- Ca$_{2}$Cr$_{3}$Ni$_{3}$P$_{6}$Sr in #22: LDA D(E) averaged from about 0.4 eV below to about 0.4 eV above E$_{F}$ 0.651 states/eV per atom
- FeNi$_{4}$Rh in #38: r²SCAN (remark: without LO-TO splitting) ω$_{max}$(Γ) 273 cm⁻¹
- Sr3LaP3 in P213, electrons: HSE06 with spin–orbit coupling maximum power factor divided by relaxation time at room temperature with a Seebeck coefficient magnitude of at least 100 μV/K 12 ×10¹⁰ W/(m K² s)
- Ti6WCo5 in Immm: r²SCAN net magnetization 0.26 μB per atom
- SmCrO3 in Pnma: GGA-PBE (remark: 4f levels left out) computed energy gap 1.49 eV
- Gd$_{3}$Pt$_{2}$Si$_{4}$ in #12: r²SCAN ρλ along the worst axis 44.7 ×10⁻¹⁶ Ω m²
- monoclinic HfO2 in P21/c, F on O's site next to interstitial H: HSE06 total magnetic moment in charge state +2 0 μ_B, total magnetic moment in charge state 0 0 μ_B, total magnetic moment in charge state -2 0 μ_B
- CaLaMgSn in #216: r²SCAN single-crystal elastic constant C11 50.5 GPa, single-crystal elastic constant C12 35.1 GPa, single-crystal elastic constant C44 39.9 GPa
- GeO$_{4}$Ru in #109: HSE06 computed minimum direct energy gap 2.16 eV
- AgRu2(P2O7)2 in P-1, at 600 K: r²SCAN frequency at 50% cumulative lattice thermal conductivity 119 cm⁻¹, frequency at 90% cumulative lattice thermal conductivity 351 cm⁻¹
- Ca$_{3}$ErLiO$_{5}$ in #5: r²SCANh (remark: 4f levels left out) computed minimum direct energy gap 5.32 eV
- BaF$_{2}$O$_{5}$TeW in #14, O antisite on the F site (O$_{F}$), 4e (0.42, 0.03, 0.6), under optimal growth conditions for forming this defect: r²SCAN with HSE06 band edges E$_{f}$(q = 0, E$_{F}$ = E$_{VBM}$) 1.56 eV, E$_{f}$(q = -1, E$_{F}$ = E$_{VBM}$) 2.92 eV
- Fm-3m Al(111) on Pnnm InS(101): r²SCAN+rVV10 shortest interatomic distance across the interface 2.36 Å, potential step due to the interface dipole -0.44 eV
- BiHf$_{2}$SbSc$_{2}$ in #107: r²SCAN colour parameter L* 69, CIE 1976 a* coordinate 9, CIELAB b* 1, CIELAB chroma C* 9
- Ni5PdCu6 in Immm: r²SCAN average Bader volume of Ni 11.1 Å3, average Bader volume of Pd 15.0 Å3, average Bader volume of Cu 10.9 Å3
- CaMgZn11 in C2/m: r²SCAN interband contribution to ε$_{2}$ at 3 eV 11, interband contribution to ε$_{2}$ at 5 eV 3.1
- GeHfZn in #139: r²SCAN colour parameter L* 74, CIE 1976 a* coordinate -5, CIELAB b* -2, CIELAB chroma C* 5
- CoO$_{3}$Y in #62, Co self-interstitial (Co$_{i}$), equilibrated with the crystal's decomposition phases: r²SCAN with HSE06 band edges (remark: further charges may be stable) ΔH$_{f}$ (E$_{F}$ = E$_{VBM}$ + E$_{g}$/2) 4.22 eV
- Co$_{2}$F$_{6}$Fe in #12: HSE06 magnitude of the largest Fe magnetic moment within atomic spheres 3.48 μ_B, magnitude of the largest Co magnetic moment within atomic spheres 2.65 μ_B
- BaCaGe in #62: r²SCAN energy above the convex hull 0.0 meV/atom, cohesive energy E$_{c}$ 3.38 eV per atom, theoretical density 4.15 g/cm³
- CuSnTi in #194: r²SCAN Drude plasma frequency 2.18 eV, root-mean-square Fermi velocity 2.95 ×10⁵ m/s, electrical resistivity times electron MFP 33.5 ×10⁻¹⁶ Ω m², lowest plasma frequency ω$_{p}$ 1.50 eV, highest plasma frequency ω$_{p}$ in any direction 3.12 eV, electrical resistivity times electron mean free path (ρ·λ) for transport along the best axis 17.6 ×10⁻¹⁶ Ω m²
- CoO$_{6}$PuSr in #163: r²SCAN+U energy above the convex hull 102 meV/atom, theoretical density 6.47 g/cm³
- Ca$_{4}$CoSn$_{8}$ in #25: r²SCAN Drude plasma frequency 3.52 eV, root-mean-square Fermi velocity 5.05 ×10⁵ m/s, electrical resistivity times electron MFP 22.4 ×10⁻¹⁶ Ω m², lowest plasma frequency ω$_{p}$ 1.87 eV, highest plasma frequency ω$_{p}$ in any direction 4.34 eV, electrical resistivity times electron mean free path (ρ·λ) for transport along the best axis 15.2 ×10⁻¹⁶ Ω m²
- CdGaPS in #160: r²SCAN conduction-band effective mass 0.14 m_0
- I4/mmm Ba4As2O(110) on P21/c Ba2Bi2O5(10-1): r²SCAN+rVV10 W$_{sep}$ 0.900 J/m2, shortest interatomic distance across the interface 2.56 Å, potential step due to the interface dipole 0.0965 eV
- Ag$_{2}$HO$_{4}$P in #151: r²SCAN shifted to the HSE06 gap ordinary refractive index at 589 nm 1.87, n$_{c}$(589 nm) 1.86; vs measured: Ag2HO4P (phase not stated): refractive index 1.8036 (at 589 nm, in the basal plane, 298 K), refractive index 1.7983 (at 589 nm, along c, 298 K)
- Cl$_{2}$Li$_{5}$PS$_{4}$ in #38: r²SCAN+rVV10 net magnetization 0.00 μB per atom
- GeO$_{6}$SbSc in #102, Al at the Ge position (Al$_{Ge}$), in the growth limit that most favours this defect: r²SCAN with HSE06 band edges (remark: further charges may be stable) E$_{f}$(q = 0, E$_{F}$ = E$_{VBM}$) 1.68 eV, E$_{f}$(q = -1, E$_{F}$ = E$_{VBM}$) 2.37 eV
- C$_{2}$IrN$_{7}$Sr$_{6}$ in #18: r²SCAN maximum spin moment within an atomic sphere 0.68 μ_B, energy by which the best altermagnetic configuration is favored over the best non-altermagnetic one -29 meV per magnetic atom
- AcLi$_{2}$O$_{6}$Pu in #148: r²SCAN shifted to the HSE06 gap ordinary refractive index at 589 nm 2.22, n$_{c}$(589 nm) 2.23
- Hf2TeS6 in C2/m, holes: r²SCAN with spin–orbit coupling (remark: The undoped crystal's own electrons and holes change the coefficient by 10 μV/K or more up to 10¹⁸ per cm³ at 900 K, and the second set's often at heavier doping and lower temperature too. Those values hang on the gap, and on giving electrons and holes the same relaxation time. r2SCAN usually makes a gap too narrow. HSE06 gives these bands a gap of 1.75 eV) Seebeck coefficient S at T = 900 K and doping concentration 1e+18 cm⁻³ 719 μV/K, Seebeck coefficient S at T = 900 K and doping concentration 1e+19 cm⁻³ 530 μV/K, Seebeck coefficient S at T = 900 K and doping concentration 1e+20 cm⁻³ 332 μV/K, Seebeck coefficient S at T = 900 K and doping concentration 1e+21 cm⁻³ 138 μV/K
- Ru$_{4}$ScTi$_{3}$ in #47: r²SCAN absorption cross section per unit volume of a small sphere in water from 400 to 700 nm 7.5 μm²/μm³, absorption cross section per unit volume of a small sphere in water from 700 to 1350 nm 3.5 μm²/μm³